DFT results

formula	space group	theory	remark	result
Cu2Al2Te3Se	C2	r2SCAN + spin-orbit coupling	-	intrinsic σ/τ along the most conductive axis at 900 K 0.0010 ×10¹⁸ per Ω m s; undoped electrical conductivity normalised by relaxation time τ (second principal axis, 900 K) 0.0010 ×10¹⁸ per Ω m s; electrical conductivity divided by relaxation time (undoped, third-best conducting axis, 900 K) 0.00090 ×10¹⁸ per Ω m s
orthorhombic silicon monophosphide	-	HSE06 + spin-orbit coupling	-	intrinsic electrical conductivity divided by the relaxation time at 900 K 0.00013 ×10¹⁸ per Ω m s
monoclinic Cd2Sn2Sb3P	C2, monoclinic	r2SCAN + spin-orbit coupling	The undoped crystal's own electrons and holes change the coefficient by 10 μV/K or more up to 10¹⁸ per cm³ at 300 K, up to 10¹⁹ at 600 K and up to 10²⁰ at 900 K, and the second set's often at heavier doping and lower temperature too. Those values, of which some even have their sign reversed, hang on the gap, and on giving electrons and holes the same relaxation time. r2SCAN usually makes a gap too narrow. HSE06 gives these bands a gap of 0.26 eV	intrinsic σ/τ along the most conductive axis at 300 K 0.32 ×10¹⁸ per Ω m s; intrinsic σ/τ along the most conductive axis at 600 K 1.1 ×10¹⁸ per Ω m s; intrinsic σ/τ along the most conductive axis at 900 K 2.2 ×10¹⁸ per Ω m s; undoped electrical conductivity normalised by relaxation time τ (second principal axis, 300 K) 0.21 ×10¹⁸ per Ω m s; undoped electrical conductivity normalised by relaxation time τ (second principal axis, 600 K) 0.74 ×10¹⁸ per Ω m s; undoped electrical conductivity normalised by relaxation time τ (second principal axis, 900 K) 1.6 ×10¹⁸ per Ω m s
α-SnSe	Pnma	r2SCAN + spin-orbit coupling	The undoped crystal's own electrons and holes change the coefficient by 10 μV/K or more up to 10¹⁸ per cm³ at 900 K, and the second set's often at heavier doping and lower temperature too. Those values hang on the gap, and on giving electrons and holes the same relaxation time. r2SCAN usually makes a gap too narrow. HSE06 gives these bands a gap of 1.01 eV	intrinsic electrical conductivity divided by the relaxation time at 600 K 0.0019 ×10¹⁸ per Ω m s; intrinsic electrical conductivity divided by the relaxation time at 900 K 0.062 ×10¹⁸ per Ω m s
Ag3SbS4	I-42m	HSE06 + spin-orbit coupling	-	intrinsic σ/τ along the a axis at 600 K 6.9e-05 ×10¹⁸ per Ω m s; intrinsic σ/τ along the a axis at 900 K 0.0060 ×10¹⁸ per Ω m s; σc/τ (undoped, 600 K) 7.2e-05 ×10¹⁸ per Ω m s; σc/τ (undoped, 900 K) 0.0062 ×10¹⁸ per Ω m s
tetragonal Hg4TeSeS2	I-42m, tetragonal	r2SCAN + spin-orbit coupling	The undoped crystal's own electrons and holes change the coefficient by 10 μV/K or more up to 10¹⁹ per cm³ at 300 K, up to 10²⁰ at 600 K and up to 10²⁰ at 900 K, and the second set's often at heavier doping and lower temperature too. Those values, of which some even have their sign reversed, hang on the gap, and on giving electrons and holes the same relaxation time. r2SCAN usually makes a gap too narrow	intrinsic σ/τ along the a axis at 300 K 0.80 ×10¹⁸ per Ω m s; intrinsic σ/τ along the a axis at 600 K 2.2 ×10¹⁸ per Ω m s; intrinsic σ/τ along the a axis at 900 K 4.0 ×10¹⁸ per Ω m s; σc/τ (undoped, 300 K) 0.68 ×10¹⁸ per Ω m s; σc/τ (undoped, 600 K) 2.0 ×10¹⁸ per Ω m s; σc/τ (undoped, 900 K) 3.7 ×10¹⁸ per Ω m s
chalcopyrite cadmium germanium diarsenide	I-42d, tetragonal	r2SCAN + spin-orbit coupling	The undoped crystal's own electrons and holes change the coefficient by 10 μV/K or more up to 10¹⁹ per cm³ at 600 K and up to 10¹⁹ at 900 K, and the second set's often at heavier doping and lower temperature too. Those values, of which some even have their sign reversed, hang on the gap, and on giving electrons and holes the same relaxation time. r2SCAN usually makes a gap too narrow. HSE06 gives these bands a gap of 0.52 eV	intrinsic electrical conductivity divided by the relaxation time at 300 K 0.044 ×10¹⁸ per Ω m s; intrinsic electrical conductivity divided by the relaxation time at 600 K 0.41 ×10¹⁸ per Ω m s; intrinsic electrical conductivity divided by the relaxation time at 900 K 1.1 ×10¹⁸ per Ω m s
SrNb8O14	Pbam	HSE06 + spin-orbit coupling	-	intrinsic electrical conductivity divided by the relaxation time at 600 K 0.0018 ×10¹⁸ per Ω m s; intrinsic electrical conductivity divided by the relaxation time at 900 K 0.055 ×10¹⁸ per Ω m s
Ag2CdGeTe2Se2	C2	r2SCAN + spin-orbit coupling	The undoped crystal's own electrons and holes change the coefficient by 10 μV/K or more up to 10¹⁹ per cm³ at 600 K and up to 10²⁰ at 900 K, and the second set's often at heavier doping and lower temperature too. Those values, of which some even have their sign reversed, hang on the gap, and on giving electrons and holes the same relaxation time. r2SCAN usually makes a gap too narrow. HSE06 gives these bands a gap of 0.67 eV	electrical conductivity divided by relaxation time (undoped, third-best conducting axis, 300 K) 0.0065 ×10¹⁸ per Ω m s; electrical conductivity divided by relaxation time (undoped, third-best conducting axis, 600 K) 0.22 ×10¹⁸ per Ω m s; electrical conductivity divided by relaxation time (undoped, third-best conducting axis, 900 K) 0.89 ×10¹⁸ per Ω m s
orthorhombic Ag2HgSI2	Cmc21, orthorhombic	r2SCAN + spin-orbit coupling	-	intrinsic σ/τ along the a axis at 900 K 0.00018 ×10¹⁸ per Ω m s; σb/τ (undoped, 900 K) 0.00023 ×10¹⁸ per Ω m s; σc/τ (undoped, 900 K) 0.00025 ×10¹⁸ per Ω m s
antiperovskite Ca3BiN	Pm-3m	r2SCAN + spin-orbit coupling	The undoped crystal's own electrons and holes change the coefficient by 10 μV/K or more up to 10¹⁸ per cm³ at 600 K and up to 10¹⁹ at 900 K, and the second set's often at heavier doping and lower temperature too. Those values hang on the gap, and on giving electrons and holes the same relaxation time. r2SCAN usually makes a gap too narrow. HSE06 gives these bands a gap of 0.63 eV	intrinsic electrical conductivity divided by the relaxation time at 300 K 0.00073 ×10¹⁸ per Ω m s; intrinsic electrical conductivity divided by the relaxation time at 600 K 0.086 ×10¹⁸ per Ω m s; intrinsic electrical conductivity divided by the relaxation time at 900 K 0.53 ×10¹⁸ per Ω m s
TaIrSi	Pnma	r2SCAN + spin-orbit coupling	The undoped crystal's own electrons and holes change the coefficient by 10 μV/K or more up to 10²¹ per cm³ at 300 K, up to 10²¹ at 600 K and up to 10²¹ at 900 K, and the second set's often at heavier doping and lower temperature too. Those values, of which some even have their sign reversed, hang on the overlap, and on giving electrons and holes the same relaxation time. HSE06 gives these bands no gap	σc/τ (undoped, 300 K) 39 ×10¹⁸ per Ω m s; σc/τ (undoped, 600 K) 39 ×10¹⁸ per Ω m s; σc/τ (undoped, 900 K) 40 ×10¹⁸ per Ω m s